First-principles data

crystal & space group & system & method & result \\
\hline
MgMo2O7 & R-3m & - & r2SCAN+U & magnetic moment 0.00 μB/atom \\
SeZn & - & N substitutional on Se (N_Se) & HSE06's form, relaxed & hybrid-functional donor level depth below the CBM for the relaxed defect 2.79 eV; acceptor ionization energy E_A − E_VBM of the defect from hybrid DFT with structural relaxation 0.19 eV; depth of the deepest defect level from the nearest band edge (hybrid functional, relaxed) 0.19 eV \\
Ag2PdSn & Fm-3m & - & PET-MAD-S 1.6 (machine-learned potential) & mean atomic volume 17.9 Å^3/atom \\
BiInS2 & R-3m & - & r²SCAN & mean atomic volume 26.2 Å^3/atom \\
CoPt2IrO6 & Imma & - & r2SCAN+U & maximum local moment m_max 2.63 Bohr magnetons; μ_0M 0.25 T; magnitude of the spin polarization at the Fermi level 70 %; energy by which FM order is favored over the best competing order 53.3 meV per magnetic atom \\
Ni4YZn & P-6m2 & - & r²SCAN & mass per unit volume 7.85 g cm⁻³; cohesive energy 4.37 eV per atom; D(E_F) 0.81 per eV per atom \\
GeSe2 & P-3m1 & two-dimensional crystal, 4 layers & optB86b-vdW & cleavage energy 0.38 J m-2 \\
FeO3Zn & R3 & double counting: following, kelvin: 600 & PBEsol+DMFT at 600 K, paramagnetic & paramagnetic DMFT band gap 0.9 eV; maximum single-axis long-lived local moment of the paramagnetic phase from DMFT 4.5 Bohr magnetons; largest instantaneous local magnetic moment along one axis from DMFT 4.53 Bohr magnetons \\